## ordered Sn0.5Ge0.5S in No. 11, temperature: 600, bands: hse06, carriers: electrons, doping: 19
strained cells' levels (r2SCAN, without spin-orbit coupling) results
electron DP constant: 2.3 eV

## ordered MgTe0.75Se0.25 in No. 215, temperature: 300, bands: hse06, carriers: electrons, doping: 19
strained cells' levels (r2SCAN, without spin-orbit coupling) results
electron DP constant: 1.1 eV